First-principles data

Lu4Si3GeO14 (R-3m) by B1WC → calculated band gap 6.04 eV
Cl6 Cr1 Tl1 Zn1 (P312, trigonal) by r2SCAN+U+rVV10 → calculated band gap 2.49 eV
C$_8$H$_{17}$N$_3$O$_5$ (P2$_1$, monoclinic) by HSE06 → calculated band gap 6.42 eV
F48 Re1 Sb7 Te16 (P1, triclinic) by HSE06 → calculated band gap 1.15 eV
C1 Mg1 N2 (C2/m, monoclinic) by r²SCAN → calculated band gap 4.24 eV
Cl6 Hf1 Hg3 Se2 (P2$_1$/c, monoclinic) by HSE06 → calculated band gap 3.98 eV
As7 Ba11 In1 Sb2 (Iba2, orthorhombic) by HSE06 → calculated band gap 1.42 eV
Pd2 Si2 Sr1, (100) surface slab, about 8 Å thick, with copper in place of the outermost palladium by HSE06 → calculated band gap 0.00 eV
Cu1 Li11 Mo6 O24 (P1, triclinic) by HSE06 → calculated band gap 3.60 eV
La2MgSnO6 (P21/c) by HSE06 → calculated band gap 5.81 eV
Ba1 C6 (P6$_3$/mmc, hexagonal) by r²SCAN → calculated band gap 0.00 eV [experiment: band gap = 0 eV (a metal, no gap)]
F4 N2 Ni1 O2 (P-1, triclinic) by HSE06 → calculated band gap 2.26 eV